Ga₃AlP₃As (Pmm2, #25), neutral As vacancy, supercell size: 32 atoms, reference: pure elements by HSE06 (remark: doubtful: it includes the strain energy of another functional's geometry) => formation energy E_f 3.77 eV
NbO2 (P-1), at 600 K by r²SCAN => frequency below which phonons contribute 50% of κ_L 77 1/cm, frequency below which phonons contribute 90% of κ_L 210 1/cm
Er4Rh7Sb6 (Im-3m) by r²SCAN => erbium 5d occupation number per atom 2.2, erbium 5d band centre (filled states only, Fermi level at zero) -3.34 eV, rhodium 4d occupation number per atom 8.4, rhodium 4d band centre (filled states only, Fermi level at zero) -2.90 eV, antimony 5s occupation number per atom 1.5, antimony 5s band centre (filled states only, Fermi level at zero) -10.64 eV
Ti₆AuTe₂ (P-62m, #189) by PET-OMAD-S (machine-learned potential) => lowest ω_opt(Γ) (< 0 if imaginary) 75.32 1/cm
PtAs₂ (Pa-3, #205), Te substitutional on As, at the allowed chemical potentials that minimize its formation energy by r2SCAN with HSE06 band edges (remark: further charges may be stable) => defect formation energy at the valence band maximum (q = +1) 0.12 eV, defect formation energy at the valence band maximum (q = 0) 0.72 eV
Sr16Ti12O39 (P1) by r2SCAN+U => bulk modulus 147 GPa
glassy B₁₄Fe₃₃Ni₃₆Si₁₇ by r²SCAN (remark: a learned potential made the glass) => harmonic specific heat at 500 K 0.514 J/g·K, harmonic specific heat at 600 K 0.523 J/g·K
BaMg₂Ti₂O₇ (Imm2, #44), (1 1 0) surface plane, terminated by a half layer of O over MgO, from the bulk band edges by r²SCAN => VBM depth below vacuum 6.37 eV
Sr₂Ag₂Al (C2/m, #12) by r²SCAN => plasma frequency 2.96 eV, RMS Fermi velocity 3.97 ×10⁵ m/s, bulk resistivity × electron mean free path 24.8 ×10⁻¹⁶ Ω m², min. plasma freq. 2.23 eV, maximum plasma energy ħω_p 3.36 eV, figure of merit ρλ along the optimal transport axis 20.1 ×10⁻¹⁶ Ω m²
Pa2O5 (C2/c) by r2SCAN shifted to the HSE06 gap => refractive index n (λ → ∞) 2.00, ε_∞ 4.00, RI at 589 nm 2.04, long-wavelength refractive-index anisotropy 0.116, birefringence value (Δn) at λ = 589 nm 0.120, reciprocal dispersive power 34
Ba₃B₆O₁₁(OH)₂ (Pc, #7) by r²SCAN => elastic constant C46 14.5 GPa
LaRhPd4 (Cmmm) by r²SCAN => lightness in the CIE L*a*b* color space 81, CIELAB a* 1, colour coordinate b* 1, C* value in CIELAB color space 1
FrRbCu₂Te₂ (Cm, #8) by r2SCAN+rVV10 => distance between nearest copper atoms 2.51 angstrom, nearest-neighbour bond length d(Cu–Te) 2.57 angstrom, nearest-neighbour bond length d(Rb–Cu) 3.36 angstrom, nearest-neighbour bond length d(Fr–Cu) 3.37 angstrom
La₂Mg₂Zn₁₅ (R-3m, #166) by r²SCAN => volume-normalised absorption cross-section of a small spherical particle in water over 400–700 nm 11 μm²/μm³, volume-normalised absorption cross-section of a small spherical particle in water over 700–1350 nm 3.2 μm²/μm³
PbClF(001) on a monoclinic Al₂O₃(100) substrate by r2SCAN+rVV10 with HSE06 band edges => hole barrier from the film into the substrate -0.562 eV, electron barrier from the substrate into the film -2.91 eV
Ba₃AlO₅ (I4/mcm, #140) by r²SCAN (remark: has imaginary modes; without LO-TO splitting) => highest-frequency Γ mode without LO–TO splitting 737 1/cm